When cubic Mn3Ni2Si [Fd-3m] is calculated with DFT (r2SCAN), the cell volume per atom is 12.7 Å3/atom.
We ran DFT (r2SCAN) on monoclinic Rh4SnSi3 [Pm] and found that its Rh-4d N(EF) per eV per Rh atom is 0.52, its Sn-5s N(EF) per eV per Sn atom is 0.056, its Sn-5p N(EF) per eV per Sn atom is 0.31 and its Si-3p N(EF) per eV per Si atom is 0.25.
When tetragonal Mg4PdSn [I422] is calculated with hybrid DFT (HSE06), the lowest q = 0 optical phonon frequency ν_opt (minus sign if imaginary) is 77.05 cm^-1.
When tetragonal Pt9AuSn2 [P4/mmm] is calculated with DFT (r2SCAN), the interband imaginary permittivity ε″ at 3 eV is 16 and the interband imaginary permittivity ε″ at 5 eV is 6.6.